Computed values

HSE06 with independent particles gives rhombohedral As2 Ba1 Ca2 O8 (R-3, #148) (wavelength: 589) a HSE06 absorption coefficient at 589 nm of 0 per μm, a HSE06 high-frequency dielectric constant in the independent-particle approximation of 3.08 and an Abbe number from the HSE06 band structure of 57.2.